First-principles data

cubic BaPtZn₃ [Pm-3m] by DFT-r2SCAN => unit cell volume 116.8 Å³, number of formula units Z 1
orthorhombic CaPtAg [Imma] by DFT-r2SCAN => volume of the conventional unit cell (Z = 4) 238.4 Å³, volume per atom 19.87 Å³